DFT results

[r²SCAN] Sr3In3Sn2GeH3 in #146: unit cell volume (hexagonal axes, 36 atoms) = 858.5 Å³, volume per atom = 23.85 Å³
[r2SCAN-L] Cu2Sn in #225: unit cell volume = 219.3 Å³, number of atoms in the cell = 12, volume per atom = 18.27 Å³
[r2SCAN+U] Li6MnO4 in Pnma: unit-cell volume = 406.1 Å³, number of atoms in the cell = 44
[PET-OMat-S (machine-learned potential)] Mg2Hg2RhNi in #5: conventional cell volume = 240.2 Å³, number of formula units Z = 2
[SevenNet-0 (machine-learned potential)] BaPbTi2O6 in #25: unit-cell volume = 141.3 Å³, number of formula units Z = 1
[LAK] body-centered cubic V: cell volume (2 atoms) = 28.05 Å³
[GFN1-xTB (tight binding)] Ti3VCN3 in #25: cell volume (8 atoms) = 69.72 Å³
[r²SCAN] Ba4Pd4Li3AuZn4 in #160: unit-cell volume (hexagonal axes) = 1176 Å³, number of atoms in the cell = 48
[MACE-MPA-0 (machine-learned potential)] TiVSi4 in Amm2: unit cell volume = 161.9 Å³, number of formula units Z = 2
[SCAN] Be2Cd2STe3 in #115: volume of the conventional unit cell (8 atoms) = 206.2 Å³, volume per atom = 25.77 Å³
[r²SCAN] Ca2NH in #166: unit cell volume (hexagonal axes, 12 atoms) = 191.5 Å³
[PBEsol] Cu3Co2PtNi2 in #69: cell volume (32 atoms) = 366.6 Å³